Rh₄TiY₂P₃ (space group P-4m2) by r2SCAN → electric field gradient (EFG) V_zz at yttrium nuclei -2.52 ×10²¹ V/m², Y-site field-gradient asymmetry parameter 0.47, electric field gradient (EFG) V_zz at titanium nuclei 0.77 ×10²¹ V/m², Ti-site field-gradient asymmetry parameter 0.00, modulus of the titanium nuclear quadrupole coupling e²Qq/h 4.59 MHz, highest NQR transition frequency for Ti 0.983 MHz
Ga₁₂BaGe₄ (space group Im-3) by r2SCAN → electric field gradient (EFG) V_zz at barium nuclei 0.00 ×10²¹ V/m², electric field gradient (EFG) V_zz at gallium nuclei -5.94 ×10²¹ V/m², Ga-site field-gradient asymmetry parameter 0.05, modulus of the gallium nuclear quadrupole coupling e²Qq/h 24.6 MHz, highest NQR transition frequency for Ga 12.3 MHz, electric field gradient (EFG) V_zz at germanium nuclei 1.51 ×10²¹ V/m²
Pt₈Rh₂Cr (space group C2/m) by r2SCAN → electric field gradient (EFG) V_zz at chromium nuclei 0.99 ×10²¹ V/m², Cr-site field-gradient asymmetry parameter 0.41, modulus of the chromium nuclear quadrupole coupling e²Qq/h 3.58 MHz, highest NQR transition frequency for Cr 1.84 MHz, electric field gradient (EFG) V_zz at rhodium nuclei -0.99 ×10²¹ V/m²
Sr₂PO₄I (space group P2₁/c) by r2SCAN → electric field gradient (EFG) V_zz at phosphorus nuclei -0.89 ×10²¹ V/m², P-site field-gradient asymmetry parameter 0.26, electric field gradient (EFG) V_zz at iodine nuclei -3.49 ×10²¹ V/m², I-site field-gradient asymmetry parameter 0.88, modulus of the iodine nuclear quadrupole coupling e²Qq/h 58.1 MHz, highest NQR transition frequency for I 15.7 MHz
C₁₀H₆N₂S₂ (space group C2/c) by r2SCAN+rVV10 → electric field gradient (EFG) V_zz at nitrogen nuclei -9.81 ×10²¹ V/m², N-site field-gradient asymmetry parameter 0.34, modulus of the nitrogen nuclear quadrupole coupling e²Qq/h 4.85 MHz, highest NQR transition frequency for N 4.05 MHz, electric field gradient (EFG) V_zz at sulfur nuclei -28.3 ×10²¹ V/m², S-site field-gradient asymmetry parameter 0.62
InVHfC (space group P-6m2) by r2SCAN → electric field gradient (EFG) V_zz at hafnium nuclei 14.9 ×10²¹ V/m², Hf-site field-gradient asymmetry parameter 0.00, modulus of the hafnium nuclear quadrupole coupling e²Qq/h 1217 MHz, highest NQR transition frequency for Hf 261 MHz, electric field gradient (EFG) V_zz at vanadium nuclei 0.20 ×10²¹ V/m², V-site field-gradient asymmetry parameter 0.00
Zr4RhAg (space group P4/mmm) by r2SCAN → electric field gradient (EFG) V_zz at rhodium nuclei -4.24 ×10²¹ V/m², Rh-site field-gradient asymmetry parameter 0.00, electric field gradient (EFG) V_zz at silver nuclei -5.67 ×10²¹ V/m², Ag-site field-gradient asymmetry parameter 0.00
In₂Au₉Ba (space group R-3m) by r2SCAN → electric field gradient (EFG) V_zz at barium nuclei 7.25 ×10²¹ V/m², Ba-site field-gradient asymmetry parameter 0.00, modulus of the barium nuclear quadrupole coupling e²Qq/h 41.4 MHz, highest NQR transition frequency for Ba 20.7 MHz, electric field gradient (EFG) V_zz at indium nuclei -3.03 ×10²¹ V/m², In-site field-gradient asymmetry parameter 0.00
AlScTeO₆ (space group P-31c) by r2SCAN → electric field gradient (EFG) V_zz at scandium nuclei -0.85 ×10²¹ V/m², Sc-site field-gradient asymmetry parameter 0.00, modulus of the scandium nuclear quadrupole coupling e²Qq/h 4.51 MHz, highest NQR transition frequency for Sc 0.966 MHz, electric field gradient (EFG) V_zz at aluminum nuclei 0.53 ×10²¹ V/m², Al-site field-gradient asymmetry parameter 0.00
MgTa2Pt9 (space group P4/mmm) by r2SCAN → electric field gradient (EFG) V_zz at magnesium nuclei 0.35 ×10²¹ V/m², Mg-site field-gradient asymmetry parameter 0.00, modulus of the magnesium nuclear quadrupole coupling e²Qq/h 1.71 MHz, highest NQR transition frequency for Mg 0.512 MHz, electric field gradient (EFG) V_zz at tantalum nuclei -0.73 ×10²¹ V/m², Ta-site field-gradient asymmetry parameter 0.00
Co₄YGe (space group Cmmm) by r2SCAN → electric field gradient (EFG) V_zz at yttrium nuclei -9.13 ×10²¹ V/m², Y-site field-gradient asymmetry parameter 0.82, electric field gradient (EFG) V_zz at germanium nuclei 1.30 ×10²¹ V/m², Ge-site field-gradient asymmetry parameter 0.93, modulus of the germanium nuclear quadrupole coupling e²Qq/h 6.15 MHz, highest NQR transition frequency for Ge 0.950 MHz
Zn₅Ni₆Nb (space group P2/m) by r2SCAN → electric field gradient (EFG) V_zz at niobium nuclei 1.50 ×10²¹ V/m², Nb-site field-gradient asymmetry parameter 0.28, modulus of the niobium nuclear quadrupole coupling e²Qq/h 11.6 MHz, highest NQR transition frequency for Nb 1.92 MHz
ZnAu₆Hf (space group C2/m) by r2SCAN → electric field gradient (EFG) V_zz at hafnium nuclei 3.97 ×10²¹ V/m², modulus of the hafnium nuclear quadrupole coupling e²Qq/h 324 MHz, electric field gradient (EFG) V_zz at zinc nuclei -2.69 ×10²¹ V/m², Zn-site field-gradient asymmetry parameter 0.50
Li₂NaI₂Br (space group Cmc2₁) by r2SCAN+rVV10 → electric field gradient (EFG) V_zz at bromine nuclei 1.78 ×10²¹ V/m², Br-site field-gradient asymmetry parameter 0.84, modulus of the bromine nuclear quadrupole coupling e²Qq/h 13.3 MHz, highest NQR transition frequency for Br 7.39 MHz
Au8Ga (space group I4/mmm) by r2SCAN → electric field gradient (EFG) V_zz at gallium nuclei 0.09 ×10²¹ V/m², Ga-site field-gradient asymmetry parameter 0.00, modulus of the gallium nuclear quadrupole coupling e²Qq/h 0.364 MHz, highest NQR transition frequency for Ga 0.182 MHz
NdLa₂Tl₃Te₆ (space group C2/m) by r2SCAN+rVV10 → electric field gradient (EFG) V_zz at lanthanum nuclei 0.81 ×10²¹ V/m², La-site field-gradient asymmetry parameter 0.20, modulus of the lanthanum nuclear quadrupole coupling e²Qq/h 4.03 MHz, highest NQR transition frequency for La 0.861 MHz
CsTl2ZnF5 (space group I4/mcm) by r2SCAN → electric field gradient (EFG) V_zz at zinc nuclei -1.76 ×10²¹ V/m², Zn-site field-gradient asymmetry parameter 0.00, modulus of the zinc nuclear quadrupole coupling e²Qq/h 5.20 MHz, highest NQR transition frequency for Zn 1.56 MHz
Hf3Ni2RhAl3 (space group P-62m) by r2SCAN → electric field gradient (EFG) V_zz at hafnium nuclei 7.84 ×10²¹ V/m², Hf-site field-gradient asymmetry parameter 0.84, modulus of the hafnium nuclear quadrupole coupling e²Qq/h 639 MHz, highest NQR transition frequency for Hf 127 MHz, electric field gradient (EFG) V_zz at nickel nuclei 4.98 ×10²¹ V/m², Ni-site field-gradient asymmetry parameter 0.00
HfPu₂Tl₂Se₆ (space group C2/m) by r2SCAN+rVV10 → electric field gradient (EFG) V_zz at thallium nuclei -6.14 ×10²¹ V/m², Tl-site field-gradient asymmetry parameter 0.00, electric field gradient (EFG) V_zz at hafnium nuclei -2.31 ×10²¹ V/m², Hf-site field-gradient asymmetry parameter 0.92, modulus of the hafnium nuclear quadrupole coupling e²Qq/h 188 MHz, highest NQR transition frequency for Hf 36.7 MHz
CrBa₃N₃ (space group Cmcm) by r2SCAN → electric field gradient (EFG) V_zz at chromium nuclei 10.0 ×10²¹ V/m², Cr-site field-gradient asymmetry parameter 0.39, modulus of the chromium nuclear quadrupole coupling e²Qq/h 36.4 MHz, highest NQR transition frequency for Cr 18.7 MHz
AlAgCuMg₃Y₃ (space group P-6) by r2SCAN → electric field gradient (EFG) V_zz at yttrium nuclei 3.81 ×10²¹ V/m², Y-site field-gradient asymmetry parameter 0.57, electric field gradient (EFG) V_zz at magnesium nuclei -0.17 ×10²¹ V/m², Mg-site field-gradient asymmetry parameter 0.20, modulus of the magnesium nuclear quadrupole coupling e²Qq/h 0.806 MHz, highest NQR transition frequency for Mg 0.240 MHz
Ta4GeB3 (space group P63/mmc) by r2SCAN → electric field gradient (EFG) V_zz at germanium nuclei -14.4 ×10²¹ V/m², Ge-site field-gradient asymmetry parameter 0.00, modulus of the germanium nuclear quadrupole coupling e²Qq/h 68.2 MHz, highest NQR transition frequency for Ge 11.4 MHz
Hf₆GeSb₂ (space group P-62m) by r2SCAN → electric field gradient (EFG) V_zz at germanium nuclei -8.02 ×10²¹ V/m², Ge-site field-gradient asymmetry parameter 0.00, modulus of the germanium nuclear quadrupole coupling e²Qq/h 38.0 MHz, highest NQR transition frequency for Ge 6.34 MHz, electric field gradient (EFG) V_zz at antimony nuclei 2.25 ×10²¹ V/m², Sb-site field-gradient asymmetry parameter 0.00
SnLaGe (space group Cmcm) by r2SCAN → electric field gradient (EFG) V_zz at lanthanum nuclei 1.96 ×10²¹ V/m², La-site field-gradient asymmetry parameter 0.12, modulus of the lanthanum nuclear quadrupole coupling e²Qq/h 9.74 MHz, highest NQR transition frequency for La 2.08 MHz, electric field gradient (EFG) V_zz at tin nuclei -23.3 ×10²¹ V/m², Sn-site field-gradient asymmetry parameter 0.32
HoBaLiTe₃ (space group Cmcm) by r2SCAN+rVV10 → electric field gradient (EFG) V_zz at lithium nuclei -0.024 ×10²¹ V/m², Li-site field-gradient asymmetry parameter 0.53, modulus of the lithium nuclear quadrupole coupling e²Qq/h 0.023 MHz, highest NQR transition frequency for Li 0.012 MHz, electric field gradient (EFG) V_zz at barium nuclei -2.15 ×10²¹ V/m², Ba-site field-gradient asymmetry parameter 0.31
Y4CS (space group P2/m) by r2SCAN → electric field gradient (EFG) V_zz at carbon nuclei 0.30 ×10²¹ V/m², C-site field-gradient asymmetry parameter 0.31, electric field gradient (EFG) V_zz at sulfur nuclei 0.98 ×10²¹ V/m², S-site field-gradient asymmetry parameter 0.60, modulus of the sulfur nuclear quadrupole coupling e²Qq/h 1.64 MHz, highest NQR transition frequency for S 0.870 MHz
Ta₂MgO₆ (space group Pmn2₁) by r2SCAN → electric field gradient (EFG) V_zz at magnesium nuclei 0.82 ×10²¹ V/m², Mg-site field-gradient asymmetry parameter 0.46, modulus of the magnesium nuclear quadrupole coupling e²Qq/h 3.94 MHz, highest NQR transition frequency for Mg 1.14 MHz, electric field gradient (EFG) V_zz at tantalum nuclei -8.53 ×10²¹ V/m², Ta-site field-gradient asymmetry parameter 0.68
MoRb₃F₆ (space group P2₁/c) by r2SCAN+U → electric field gradient (EFG) V_zz at molybdenum nuclei 0.55 ×10²¹ V/m², Mo-site field-gradient asymmetry parameter 0.34, modulus of the molybdenum nuclear quadrupole coupling e²Qq/h 0.291 MHz, highest NQR transition frequency for Mo 0.085 MHz
Ir₂Ti₄N (space group Fd-3m) by r2SCAN → electric field gradient (EFG) V_zz at nitrogen nuclei 0.45 ×10²¹ V/m², N-site field-gradient asymmetry parameter 0.00, modulus of the nitrogen nuclear quadrupole coupling e²Qq/h 0.220 MHz, highest NQR transition frequency for N 0.165 MHz
NiHgSrF₆ (space group P-31c) by r2SCAN+U → electric field gradient (EFG) V_zz at fluorine nuclei -6.62 ×10²¹ V/m², F-site field-gradient asymmetry parameter 0.33
CdTl₃Cs₃Cl₈ (space group R-3m) by r2SCAN+rVV10 → electric field gradient (EFG) V_zz at cadmium nuclei -0.52 ×10²¹ V/m², Cd-site field-gradient asymmetry parameter 0.00
InNaRb₂I₄ (space group P2/m) by r2SCAN+rVV10 → electric field gradient (EFG) V_zz at sodium nuclei 0.13 ×10²¹ V/m², Na-site field-gradient asymmetry parameter 0.01, modulus of the sodium nuclear quadrupole coupling e²Qq/h 0.327 MHz, highest NQR transition frequency for Na 0.164 MHz, electric field gradient (EFG) V_zz at indium nuclei 0.97 ×10²¹ V/m², In-site field-gradient asymmetry parameter 0.72